Pr₂Mo₄O₁₅ (P1̄, triclinic); r²SCAN; shear modulus 20.5 GPa; modulus of elasticity 54.6 GPa; Poisson's ratio 0.33; density 4.59 g/cc; K 50.5 GPa; universal elastic anisotropy index 1.8
Y₄Ni₂SnGe₄ (P1̄, triclinic), As replacing Ge (AsGe) (8-fold site), on 1 of 12 sublattice sites; r²SCAN; substitutional energy -0.53 eV
HoWB₄ (Pbam, orthorhombic); r²SCAN; vib. free energy (50 K) 87 meV/atom; vib. free energy (100 K) 86 meV/atom; vib. free energy (200 K) 79 meV/atom; vib. free energy (298 K) 66 meV/atom; vib. free energy (600 K) -4 meV/atom; vib. free energy (1000 K) -149 meV/atom
Hf₂MoC₂N (Imm2, orthorhombic); r²SCAN; a-axis length 3.210 angstrom; cell length b 4.460 angstrom; c 9.688 angstrom; density 11.76 g/cc; mean nearest-neighbour (NN) spacing 2.214 angstrom; mean Hf–neighbor distance (6 nearest neighbors) 2.256 angstrom